DFT-r2SCAN gives Zr3YN4 (Pm-3m) (remark: metallic, and in good metals electrons carry most of the heat) an electronic contribution to the thermal conductivity at 300 K (Wiedemann–Franz law) of 43 W/(m·K), a K/μ of 1.48, a longitudinal acoustic velocity of 8.11 km s⁻¹, a transverse sound velocity of 4.84 km s⁻¹, a Debye sound velocity vD of 5.35 km s⁻¹, a θD of 685 K and a minimum phonon thermal conductivity of 1.8 W/(m·K).
DFT-r2SCAN predicts that PtCoLa2C (P4/mmm) has a DOS at the Fermi level of 0.45 per eV per atom.
DFT-r2SCAN predicts that Ti2Ca2O5Se2 (C2/m) has an avg. Bader charge (Ca) of 1.53 e, an avg. Bader charge (Ti) of 2.32 e, an avg. Bader charge (O) of -1.24 e and an avg. Bader charge (Se) of -0.75 e.
DFT-r2SCAN predicts that Zn6Cu2Ni (P-3m1) has a Ni 3d projected DOS at the Fermi level (states/eV per Ni atom) of 0.43, a Cu 3d projected DOS at the Fermi level (states/eV per Cu atom) of 0.056 and a Zn 3d projected DOS at the Fermi level (states/eV per Zn atom) of 0.005.
DFT-r2SCAN predicts that ordered Hf0.5Zr0.5 (C2/m) has a closest Zr–Zr contact distance of 3.13 Å and a closest Hf–Hf contact distance of 3.14 Å.
DFT-HSE06 gives Rb4CePu3S8 (R-3m) a computed band gap of 2.39 eV.
DFT-HSE06 predicts that Sn3Ca5O (I4/mcm) has a computed band gap of 0.00 eV.
DFT-HSE06 predicts that HfLiRbF6 (P312) (in the RbLiTiF6 lattice) has a computed band gap of 9.70 eV.
r2SCAN+rVV10 with HSE06 band edges predicts that R-3m NaInSe2(10-14) on Pa-3 PtAs2(110) has a valence-band edge of NaInSe2 above that of PtAs2 of -0.949 eV and a conduction-band edge of NaInSe2 above that of PtAs2 of 0.117 eV.
DFT-r2SCAN predicts that ordered Sr0.5Ca0.5MgAg2 (R-3m) has a bulk elastic modulus of 36 GPa.
DFT-r2SCAN predicts that AgPt4Ca2Ge3 (P-4m2) has an average atomic basin volume of calcium from Bader analysis of 13.5 Å³, an average atomic basin volume of platinum from Bader analysis of 24.0 Å³, an average atomic basin volume of silver from Bader analysis of 18.1 Å³ and an average atomic basin volume of germanium from Bader analysis of 16.4 Å³.
DFT-r2SCAN gives BiLaCa2O6 (R-3) an energy above the hull (EAH) of 71 meV per atom, a cohesive energy (E_coh) of 5.32 eV atom⁻¹, a ρ_calc of 5.65 g cm⁻³ and a formation energy E_f calculated with spin–orbit coupling (SOC) of -2.530 eV atom⁻¹.
DFT-r2SCAN gives Zr3N2 (Immm) a reflectivity (450 nm) of 53 %, a reflectivity (550 nm) of 56 %, a reflectivity (633 nm) of 58 % and a reflectivity (650 nm) of 57 %.
HSE06 + SOC gives conduction-band electrons in BiSb3Te6 (Cm) a max. power factor/τ (T = 300 K) of 5.7 ×10¹⁰ W/(m K² s), a max. power factor/τ (T = 600 K) of 16 ×10¹⁰ W/(m K² s) and a max. power factor/τ (T = 900 K) of 28 ×10¹⁰ W/(m K² s).
r2SCAN+rVV10 predicts that HgAgSbSe2 (P2_1/m) has a ρ_calc of 6.87 g cm⁻³.
DFT-PBEsol gives Ni2W (Immm) a S-wave velocity of the polycrystalline material of 2.863 km s⁻¹ and a θD from elastic constants of 416.8 K.
DFT-r2SCAN predicts that VTa2C2 (R-3m) has an enthalpy of formation of -0.62 eV atom⁻¹.
DFT-r2SCAN predicts that CoTaB3 (Cmcm) has an elastic constant C44 of 194 GPa, an elastic constant C55 of 224 GPa and an elastic constant C66 of 211 GPa.
DFT-PBEsol gives the point defect v_{Ni}^{×} (next to 7 Cu, 1 Ni and 4 Pt) in Cu9Ni3Pt4 (Amm2) (relative to the pure elements, supercell of 32 atoms) a ΔEf of 1.15 eV.
r2SCAN+rVV10 predicts that C5HF4N (Pnma) has an average atomic basin volume of carbon from Bader analysis of 7.7 Å³, an average atomic basin volume of hydrogen from Bader analysis of 5.4 Å³, an average atomic basin volume of nitrogen from Bader analysis of 15.0 Å³ and an average atomic basin volume of fluorine from Bader analysis of 15.2 Å³.
DFT-r2SCAN gives Ca6EuO(PO4)4 (R-3m) a mean atomic volume of 12.8 Å3/atom.
r2SCAN+rVV10 predicts that an AlAs(110) (F-43m)/CaSe(100) (Fm-3m) stack has an interfacial work of separation of 0.346 J/m^2, a closest atomic contact across the interface of 2.55 Å and an interfacial dipole of 1.12 eV.
DFT-PBEsol gives SrGeH6 (R-3m) (remark: without LO-TO splitting) a highest phonon wavenumber at q = 0 (without LO–TO splitting) of 1725 1/cm.
r2SCAN with HSE06 band edges gives the point defect O_{i} in YBiP2O8 (I-4m2) (in the growth limit that most favours this defect) an E_form (EF at midgap) of 2.42 eV.